{"formula": "hexagonal Os(0001)/cubic Au(111) stack, lattice match 4", "xc": "r²SCAN+rVV10", "work of separation per unit area [J m⁻²]": 3.43, "shortest nearest-neighbor distance across the interface [Å]": 2.65, "contact potential [eV]": 0.115}
{"formula": "hexagonal Sn6Mn6Hf", "sg": "P6/mmm", "xc": "DFT-r2SCAN", "V/N [Å^3/atom]": 18.7}
{"formula": "orthorhombic C2H5Cl3O", "sg": "Pca2_1", "xc": "r²SCAN+rVV10 shifted to the HSE06 gap", "refractive index for 589 nm light polarised parallel to the a-axis": 1.63, "real part of the refractive index for E ∥ b at 589 nm": 1.63, "index of refraction for c-polarized light (589 nm)": 1.58}
{"formula": "orthorhombic Ti2MnO5", "sg": "Cmcm", "xc": "r²SCAN+U, with HSE06's ε∞", "static εr": 23.6}
{"formula": "orthorhombic Zn3Rb2Se4", "sg": "Ibam", "xc": "r²SCAN+rVV10", "electron effective mass along [001] [m_0]": 0.21, "electron mass parallel to the a-axis [m_0]": 0.22, "me*[010] [m_0]": 0.23}
{"formula": "triclinic C18H20N2O4S2", "sg": "P-1", "xc": "r²SCAN with spin–orbit coupling", "spin splitting ΔEVB [meV]": 0.00, "α (VB spin splitting) [eV Å]": 0.00, "spin splitting ΔCB [meV]": 0.00, "conduction-band spin-splitting coefficient α [eV Å]": 0.00}
{"formula": "hexagonal Ga3AuSr3Ge2", "sg": "P-62m", "xc": "DFT-r2SCAN", "nearest-neighbour Au–Ga distance [Å]": 2.86, "nearest-neighbour Ga–Ge distance [Å]": 2.87, "nearest-neighbour Sr–Au distance [Å]": 3.09}
{"formula": "orthorhombic Ge4Te9", "sg": "Pca2_1", "xc": "r²SCAN+rVV10", "in-plane effective electron mass m*e,∥ [m_0]": 0.64, "density-of-states mass of conduction electrons [m_0]": 0.97, "electron effective density of states (Nc) at 300 K [cm⁻³]": 2.4e+19, "energy distance from the lowest conduction band to the next [eV]": 0.07, "hole effective mass [m_0]": 1.1, "in-plane mh* [m_0]": 0.86}